DFT results

| Crystal | Symmetry | Method | Hyperbolic bandwidth [eV] | Mean imaginary part of the interband dielectric function from 800 to 2500 nm |
|---|---|---|---|---|
| Nb2P | Pnma | DFT-r2SCAN | 0.00 | 51 |
| PdAu2Bi4 | R-3m | r2SCAN+rVV10 | 0.00 | 45 |
| rhombohedral Ca₂Cu₃Si (calcium copper silicide) | R3̄m | DFT-r2SCAN | 0.00 | 42 |
| monoclinic Hf₂Se₃ (hafnium selenide) | C2/m | DFT-r2SCAN | 0.06 | 14 |
| tetragonal Sr₂Pt₄AuSi₃ (strontium platinum gold silicide) | P4̄m2 | DFT-r2SCAN | 0.00 | 36 |
| rhombohedral Sc₈CSe₃S₃ | R3̄m | DFT-r2SCAN | 0.00 | 24 |
| monoclinic Ca-Zn-In compound Ca₃Zn₂In₄ | C2/m | DFT-r2SCAN | 0.00 | 27 |
| triclinic Ag-Al compound AgAl₇ | P1̄ | DFT-r2SCAN | 0.00 | 82 |
| tetragonal Rb₂NiBr₄Cl₂ | I4/mmm | r2SCAN+U+rVV10 | 0.45 | 5.3 |
| Y6CuSe5 | C2/m | DFT-r2SCAN | 0.00 | 24 |
| hexagonal HfZrSi (hafnium zirconium silicide) | P6̄2m | DFT-r2SCAN | 0.00 | 25 |
| orthorhombic AgPoBr₄ | Cccm | r2SCAN+rVV10 | 1.92 | 3.0 |